Calculations on TaO2I in Cmcm with rev-vdW-DF2 yield a net moment of 0.00 μB/formula unit.
Calculations on LiAlSn2F12 in P-1 with DFT (r2SCAN) yield a net moment of 0.00 μB/formula unit.
With DFT-PBE, we obtain for HfTaMn4 in P63/mmc a net moment of 0.02 μB/formula unit.
Calculations on AgCd2ScSe2S2 in Cm with r²SCAN+rVV10 yield a net moment of 0.00 μB/formula unit.
Calculations on MnNi in P4/mmm with DFT-PBE (remark: in its own antiferromagnetic order) yield a net moment of 0.00 μB/formula unit.
Calculations on Be2TiO4 in R-3 with hybrid DFT (HSE06) yield a net moment of 0.00 μB/formula unit.
Calculations on ThHf24Si7O64 in P-42m with DFT (r2SCAN) yield a net moment of 0.00 μB/formula unit.
With DFT-PBE, we obtain for Ba2RuSnO6 in P4/mmm (remark: another spin order may be lower) a net moment of 2.22 μB/formula unit.
With PBE+U, we obtain for Mo4Mn2TlO17 in P-3m1 (remark: another spin order may be lower) a net moment of 7.01 μB/formula unit.
Calculations on wolframite-type ScNbO4 with DFT (r2SCAN) yield a net moment of 0.00 μB/formula unit.
With DFT (LDA), we obtain for HfVSe4 in Pc (remark: another spin order may be lower) a net moment of 1.04 μB/formula unit.
With DFT (r2SCAN), we obtain for CdCr8Ge3Se16 in R3m a net moment of 24.00 μB/formula unit.
Calculations on CaSb in Fm-3m with DFT (r2SCAN) yield a net moment of 0.00 μB/formula unit.
Calculations on Y2Mn3Ga in R-3m with DFT (r2SCAN) yield a net moment of 0.00 μB/formula unit.
With DFT (r2SCAN), we obtain for PSOF7 in P1 a net moment of 0.00 μB/formula unit.
With DFT (r2SCAN), we obtain for InAl3O6 in P21/c a net moment of 0.00 μB/formula unit.
With DFT (r2SCAN), we obtain for Nb2V4O13 in Cm a net moment of 4.00 μB/formula unit.
Calculations on BiIrOS2 in C2/m with r²SCAN+D4 yield a net moment of 0.00 μB/formula unit.
Calculations on Gd2H2I3Br in P3m1 with r²SCAN+rVV10 yield a net moment of 0.00 μB/formula unit.
With DFT (r2SCAN), we obtain for SmLuP2 in R-3m (remark: 4f moments left out) a net moment of 0.00 μB/formula unit.
Calculations on CsAuP in Cmce with r²SCAN+rVV10 yield a net moment of 0.00 μB/formula unit.
With DFT (r2SCAN), we obtain for ScInO3 in R-3 a net moment of 0.00 μB/formula unit.
Calculations on KLuS2 in R-3m with hybrid DFT (HSE06) yield a net moment of 0.00 μB/formula unit.
With r²SCAN+rVV10, we obtain for Ta5Sb4 in I4/m a net moment of 0.00 μB/formula unit.
Calculations on ZrNi2ZnAl4 in I4/mmm with DFT (r2SCAN) yield a net moment of 0.00 μB/formula unit.
With vdW-DF-cx, we obtain for K2NiF4 in I4/mmm (remark: not the ground state) a net moment of 2.00 μB/formula unit.
Calculations on GdOs2Si2 in I4/mmm with hybrid DFT (HSE06) yield a net moment of 7.27 μB/formula unit.
With DFT (r2SCAN), we obtain for BeCN2 in Pnma a net moment of 0.00 μB/formula unit.
With DFT (r2SCAN), we obtain for CrPtAl in P63/mmc (remark: not the ground state) a net moment of 3.50 μB/formula unit.
Calculations on BiPt2Te3 in P-3m1 with r²SCAN+rVV10 yield a net moment of 0.00 μB/formula unit.
With DFT (r2SCAN), we obtain for Ti2MoFe5B2 in P4/mbm a net moment of 0.00 μB/formula unit.
Calculations on Cu5Zn2Sc2S8 in Pm with DFT (r2SCAN) yield a net moment of 0.00 μB/formula unit.